DFT results

1. CsCoAsCl6 [C2, no. 5]: r²SCAN+U+rVV10 unit cell volume 551.0 Å³, number of formula units Z 2
2. Al2S2Se [I41md]: r²SCAN conventional cell volume 489.3 Å³, number of atoms in the cell 20
3. cesium silver iodide (Cs4AgI3) [Cmmm, no. 65]: MACE-MPA-0 (machine-learned potential) unit-cell volume 942.2 Å³, number of formula units Z 2
4. cesium technetium cobalt phosphide (CsTcCoP2) [I-4m2, no. 119]: r²SCAN volume of the unit cell (10 atoms) 220.9 Å³
5. alpha-Al2O3 [R-3c]: SevenNet-l3i5 (machine-learned potential) volume of the unit cell (hexagonal axes) 262.5 Å³, number of formula units Z 6
6. C6H38B2MgN18 [R-3, no. 148]: r²SCAN+rVV10 volume of the conventional unit cell (hexagonal axes, Z = 3) 1595 Å³
7. La2OCl [R-3m, no. 166]: r²SCAN unit-cell volume (hexagonal axes) 253.4 Å³, number of atoms in the cell 12
8. B2 ruthenium monoaluminide: MACE-MPA-0 (machine-learned potential) conventional cell volume (2 atoms) 27.25 Å³
9. lanthanum palladium zinc antimonide (La2Pd3ZnSb4) [P-4m2, no. 115]: SOGGA unit cell volume (Z = 1) 221.8 Å³, volume per atom 22.18 Å³
10. NbMo4WCN5 [Pm, no. 6]: PET-MAD-S 1.6 (machine-learned potential) unit cell volume (12 atoms) 123.7 Å³, volume per atom 10.31 Å³
11. yttrium platinum germanide (Y3Pt2Ge3) [Cmcm, no. 63]: r²SCAN unit-cell volume (Z = 4) 652.8 Å³
12. Mg2ZnSi2 [P2/c]: PET-OMAD-S (machine-learned potential) cell volume V 185.3 Å³, number of formula units Z 2, volume per atom 18.53 Å³
13. A15 Mo3Ga: MACE-MPA-0 (machine-learned potential) volume of the unit cell (8 atoms) 122.9 Å³
14. cesium cerium promethium sulfide (Cs2CePmS4) [P2/m, no. 10]: r²SCAN+rVV10 volume of the conventional unit cell (8 atoms) 247.4 Å³
15. tantalum titanium carbide (Ta5TiC3) [P3m1, no. 156]: r²SCAN+D3(BJ)-ATM unit cell volume 122.3 Å³, number of formula units Z 1
16. In4PAs3 [R3m]: r²SCAN volume of the conventional unit cell (hexagonal axes) 667.0 Å³, number of formula units Z 3, volume per atom 27.79 Å³
17. intermetallic FeCo4Ni4 [I4/mmm, no. 139]: EAM (force field) cell volume V (18 atoms) 199.3 Å³
18. Sc6ON4 [C2/m]: r²SCAN unit-cell volume (Z = 2) 273.8 Å³, volume per atom 12.44 Å³
19. magnesium titanium sulfide (MgTi3S6) [P-3m1, no. 164]: r²SCAN+rVV10 cell volume (10 atoms) 184.5 Å³, volume per atom 18.45 Å³
20. Rh8SbTe2 [Immm, no. 71]: r²SCAN unit cell volume (22 atoms) 354.4 Å³
21. niobium molybdenum nitride (NbMoN2) [P-6m2, no. 187]: r²SCAN cell volume 83.80 Å³, number of formula units Z 2, volume per atom 10.48 Å³
22. cobalt gallium oxide (CoGa2O6) [Pnnm, no. 58]: PBEsol cell volume 182.5 Å³, number of atoms in the cell 18
23. yttrium technetium silicide (YTc4Si2) [Cmmm, no. 65]: PBEsol unit cell volume (14 atoms) 223.6 Å³
24. Bi4Te5S [Cm, no. 8]: HSE06+D3 volume of the conventional unit cell (20 atoms) 624.6 Å³, volume per atom 31.23 Å³